Q: What does r2SCAN+rVV10 give for Si (100) covered by Bi2Se3O10 (110), lattice match 2?
A: The work per unit area to separate the interface into two free surfaces is 1.16 J/m^2, the shortest film–substrate distance is 1.71 Å and the interface dipole potential step ΔV is -0.313 eV.

Task: estimate the r2SCAN+rVV10 result for ZnSnSb2 (101) covered by tetragonal ZrO2 (101).
Answer: work per unit area to separate the interface into two free surfaces 0.590 J/m^2, shortest film–substrate distance 1.89 Å and interface dipole potential step ΔV -0.0562 eV

Q: What does r2SCAN+rVV10 give for Im-3m Nb(110) on R-3m GeSb2Te4(0001) (remark: this method failed a lab check: work of separation)?
A: The work per unit area to separate the interface into two free surfaces is 2.39 J/m^2.

Task: estimate the r2SCAN+rVV10 result for Fm-3m Au(111) on Fddd Ag2SeO4(001) (remark: this method failed a lab check: work of separation).
Answer: work per unit area to separate the interface into two free surfaces 1.05 J/m^2